Calculated properties

Task: estimate the rigid-ion Morse (force field) result for GeSiO4 [P63] (remark: doubtful).
Answer: unit cell volume (12 atoms) 226.4 Å³

Q: What does r2SCAN meta-GGA give for Hf2OSe [P63/mmc]?
A: The cell volume is 122.0 Å³, the number of atoms in the cell is 8 and the volume per atom is 15.26 Å³.

Q: What does r2SCAN meta-GGA give for tetragonal Mg4Au5Ge [P4/mmm]?
A: The volume of the unit cell is 176.3 Å³ and the number of atoms in the cell is 10.

Q: What does PET-MAD-S 1.6 (machine-learned potential) give for cubic BaSnO3 [Pm-3m]?
A: The unit-cell volume (Z = 1) is 70.47 Å³ and the volume per atom is 14.09 Å³.

Task: estimate the PBE+D4 result for tetragonal InGaN2 [P-4m2].
Answer: volume of the unit cell 53.70 Å³ and number of formula units Z 1

Q: What does r²SCAN+U give for rhombohedral CuGaO3 [R-3]?
A: The cell volume V (hexagonal axes, 30 atoms) is 287.4 Å³.

Q: What does r²SCAN+rVV10 give for monoclinic PtRh3Se8 [C2/m]?
A: The cell volume is 471.1 Å³ and the number of formula units Z is 2.

Task: estimate the DFT (PBEsol) result for tetragonal Al4N2AsSb [P-42m].
Answer: unit cell volume 132.9 Å³ and number of atoms in the cell 8

Q: What does r2SCAN meta-GGA give for tetragonal Sr4Mo3O10 [I4/mmm]?
A: The unit cell volume is 451.5 Å³ and the number of formula units Z is 2.

Task: estimate the r2SCAN meta-GGA result for GaAl6P4As3 [R3m].
Answer: unit cell volume (hexagonal axes, Z = 3) 902.4 Å³ and volume per atom 21.49 Å³

Task: estimate the DFT-LDA result for orthorhombic NbMoCo2Si2 [Pmn2_1].
Answer: cell volume 149.0 Å³ and number of formula units Z 2

Q: What does r2SCAN meta-GGA give for rhombohedral Ca3Cu7Al2 [R-3m]?
A: The unit cell volume (hexagonal axes, 36 atoms) is 594.7 Å³.

Task: estimate the SevenNet-0 (machine-learned potential) result for monoclinic Lu2Nb2SiO9 [C2/m].
Answer: volume of the unit cell 694.3 Å³ and number of formula units Z 4

Q: What does SevenNet-l3i5+D3(BJ) (machine-learned potential) give for orthorhombic C3H5As3O8 [Cmc2_1]?
A: The unit cell volume (Z = 4) is 845.7 Å³.

Q: What does DFT (PBEsol) give for tetragonal Y4Rh3Pd [P4/mmm]?
A: The unit cell volume (8 atoms) is 157.6 Å³.

Q: What does r2SCAN meta-GGA give for La2Ag3ZnGa4 [P-4m2]?
A: The cell volume V is 208.3 Å³, the number of formula units Z is 1 and the volume per atom is 20.83 Å³.

Task: estimate the MACE-MPA-0+D3(BJ) (machine-learned potential) result for tetragonal SiO2 [I4_1/amd].
Answer: unit cell volume (Z = 4) 105.3 Å³

Task: estimate the DFT (PBE) result for cubic MnGa [P2_13].
Answer: unit-cell volume 113.3 Å³, number of atoms in the cell 8 and volume per atom 14.17 Å³

Task: estimate the PET-OMat-S (machine-learned potential) result for tetragonal TiFe3In2 [P4/mmm].
Answer: cell volume V 90.46 Å³, number of atoms in the cell 6 and volume per atom 15.08 Å³

Task: estimate the r2SCAN meta-GGA result for monoclinic LaTiSbO6 [P2/c].
Answer: unit-cell volume 245.0 Å³ and number of formula units Z 2

Task: estimate the r2SCAN meta-GGA result for cubic NiCuAs [F-43m].
Answer: unit-cell volume (Z = 4) 167.2 Å³

Q: What does r2SCAN meta-GGA give for orthoferrite SmFeO3 [Pnma]?
A: The cell volume V (20 atoms) is 232.2 Å³.

Task: estimate the r²SCAN+rVV10 result for AcGaF6 [R-3m].
Answer: unit cell volume (hexagonal axes) 302.9 Å³ and number of atoms in the cell 24

Task: estimate the r2SCAN meta-GGA result for hexagonal LaPt [P6_3/mmc].
Answer: volume of the unit cell (4 atoms) 106.6 Å³ and volume per atom 26.66 Å³